DFT results

Bi16MgNi7O48 (C2/m, #12); r2SCAN+U; crystal density: 8.31 g/cm3; energy relative to competing phases: 12 meV per atom; D(EF): 0.02 per eV per atom
Sr4SiP4 (P4_2/nmc, #137); r2SCAN+rVV10; root-mean-square displacement of Sr along one axis at 0 K: 0.044 Å; root-mean-square displacement of Si along one axis at 0 K: 0.048 Å; root-mean-square displacement of P along one axis at 0 K: 0.053 Å
Bi4V2O11 (Cm, #8); r2SCAN meta-GGA; effective mass of electrons in the [10−1] direction: 3.1 mₑ; effective mass of electrons in the [101] direction: 4.4 mₑ; effective mass of electrons along the crystallographic b axis: 7.6 mₑ
Sr3Mg2As4 (C2/m, #12); r2SCAN+rVV10; imaginary part of the interband dielectric function at 3 eV: 8.3; imaginary part of the interband dielectric function at 5 eV: 9.2
ThCr2Si2-type NpCo2Si2; r2SCAN meta-GGA; crystal density: 9.27 g/cm3
MgPtZn (Imma, #74); r2SCAN meta-GGA; density of states at the Fermi level: 0.29 per eV per atom
SrZnAs2 (Pnma, #62); r2SCAN meta-GGA; absolute value of the nuclear quadrupole coupling constant of zinc: 3.36 MHz; highest Zn NQR frequency: 0.965 MHz
C16H14INO (P2_1, #4); r2SCAN+rVV10; absolute value of the nuclear quadrupole coupling constant of nitrogen: 4.41 MHz; highest N NQR frequency: 3.57 MHz; electric field gradient Vzz at I: 107 ×10²¹ V/m²; asymmetry parameter of the electric field gradient at I: 0.06; absolute value of the nuclear quadrupole coupling constant of iodine: 1772 MHz; highest I NQR frequency: 531 MHz
In6S7 (P2_1/m, #11); r2SCAN meta-GGA; incompressibility: 44 GPa
SnGe3Te4 (R3m); HSE06 hybrid DFT; computed band gap: 0.22 eV
NbI2Br2 (Immm, #71); r2SCAN+rVV10; computed min. direct gap (incl. SOC): 1.00 eV
BiAsS3 (Pnma, #62); r2SCAN+rVV10; largest electro-optic tensor element rij: 0.00 pm/V; maximum electro-optic figure of merit n³r: 0.00 pm/V; highest n³r normalized by the relative permittivity in the field direction: 0.00 pm/V